| formula | symmetry | theory | remark | result |
|---|---|---|---|---|
| Rb2AuVF8 | Immm | PBE+U | another spin order may be lower | total magnetic moment per formula unit 2.00 μB |
| antiperovskite Fe₃PdN | - | TPSS | - | magnetic moment 8.15 μB/formula unit |
| H2 Li1 O4 P1 | Fdd2 | HSE06 | - | total magnetic moment 0.00 μB/formula unit |
| Ba3Ir2H12 | P-3m1 | r2SCAN | - | total spin moment per formula unit 0.00 μB |
| N3 Na1 | Pmmn | HSE06 | - | net magnetic moment 0.00 μB per formula unit |
| Al2 Co1 Hf6 | P6̄2m | r2SCAN | - | net moment 0.00 μB/formula unit |
| cubic Mn₃Ga | Fm3̄m | PBEsol | - | magnetic moment 0.05 μB per formula unit |
| Ag5 Au3 V2 | Amm2 | r2SCAN | another spin order may be lower | magnetic moment per formula unit 5.11 μB |
| I2 Te5 | R3̄m | vdW-DF-cx | - | total spin moment per formula unit 0.00 μB |
| Cu4 Ni1 Pd3 | P4/mmm | r2SCAN | - | total magnetic moment 0.67 μB per formula unit |
| Ir1 Ni3 | R3̄m | r²SCAN+rVV10 | - | net magnetic moment 3.08 μB/formula unit |
| Ba1 O8 Sr1 Y4 | Pmc2₁ | r2SCAN | - | magnetic moment 0.00 μB/formula unit |
| Al1 Fe1 Ge1 | I4mm | r²SCAN+SOC | other calculations of this phase find no net moment | magnetic moment 1.00 μB/formula unit |
| As1 Ti1 Zr1 | P4/nmm | PBE | - | magnetic moment per formula unit 0.00 μB |
| Sc5HfN5 | C2/m | r2SCAN | - | net moment per formula unit 0.00 μB |
| Bi2 Cs1 Li3 Mg3 Se2 | I4̄m2 | r²SCAN+rVV10 | - | net moment 0.00 μB/formula unit |